Calculated properties

- BaF₈PbSr₂ (space group I4/mmm): r²SCAN shifted to the HSE06 gap with spin–orbit coupling refractive index at 589 nm (across c) 1.59, refractive index at 589 nm (along c) 1.60
- Ca₆Co₅O₁₅ (space group C2): r²SCAN+U shifted to the HSE06 gap refractive index at 589 nm (at 41° from c) 2.32, refractive index at 589 nm (along b) 2.33, refractive index at 589 nm (at 36° from a) 2.65
- AgBiO₈Se₂ (space group I4̄): r²SCAN shifted to the HSE06 gap refractive index at 589 nm (across c) 2.14, refractive index at 589 nm (along c) 2.12
- NaH2Cl3 (space group P21/m): r²SCAN+rVV10 shifted to the HSE06 gap refractive index at 589 nm (along b) 1.55, refractive index at 589 nm (at 8° from a) 1.57, refractive index at 589 nm (nearly perpendicular to the ab plane) 1.65
- AtBr₅K₂ (space group P1̄): r²SCAN shifted to the HSE06 gap with spin–orbit coupling refractive index at 589 nm (at 49° from a) 1.66, refractive index at 589 nm (at 35° from c) 2.21, refractive index at 589 nm (at 42° from a) 4.99
- NpICl3 (space group P21/m): r²SCAN+rVV10 shifted to the HSE06 gap refractive index at 589 nm (at 43° from a) 1.98, refractive index at 589 nm (along b) 2.11, refractive index at 589 nm (at 40° from c) 2.57
- H₂KSe₂Tl (space group I4/m): r²SCAN shifted to the HSE06 gap refractive index at 589 nm (across c) 2.54, refractive index at 589 nm (along c) 2.45
- AgCuNp₂O₈ (space group P1̄): r²SCAN shifted to the HSE06 gap refractive index at 589 nm (at 45° from b) 1.31, refractive index at 589 nm (at 45° from a) 2.16, refractive index at 589 nm (at 17° from c) 2.79
- N₃Sc₂Y (space group Immm): r²SCAN shifted to the HSE06 gap refractive index at 589 nm (along a) 3.25, refractive index at 589 nm (along b) 3.44, refractive index at 589 nm (along c) 3.31
- BaNi2S4 (space group P21/m): r²SCAN shifted to the HSE06 gap refractive index at 589 nm (perpendicular to the ab plane) 3.11, refractive index at 589 nm (along b) 3.32, refractive index at 589 nm (along a) 3.91
- O₇RuY₃ (space group Amm2): r²SCAN shifted to the HSE06 gap refractive index at 589 nm (along a) 2.44, refractive index at 589 nm (along b) 2.41, refractive index at 589 nm (along c) 2.39
- MgSnO3 (space group R3c): r²SCAN shifted to the HSE06 gap refractive index at 589 nm (across c) 1.91, refractive index at 589 nm (along c) 1.89
- Tl5BiF8 (space group R-3m): r²SCAN shifted to the HSE06 gap with spin–orbit coupling refractive index at 589 nm (across c) 1.87, refractive index at 589 nm (along c) 1.88
- Cs₂O₁₆S₃U₂ (space group P4̄2₁m): r²SCAN shifted to the HSE06 gap refractive index at 589 nm (across c) 1.70, refractive index at 589 nm (along c) 1.73; vs experimental value: refractive index = 1.643 (at 589 nm, middle principal value)
- Cl₆Cs₂HgW (space group R3̄m): r²SCAN+U+rVV10 shifted to the HSE06 gap refractive index at 589 nm (across c) 1.84, refractive index at 589 nm (along c) 1.81
- Ac₂Cl₇K (space group R3̄m): r²SCAN+rVV10 shifted to the HSE06 gap refractive index at 589 nm (across c) 1.74, refractive index at 589 nm (along c) 1.76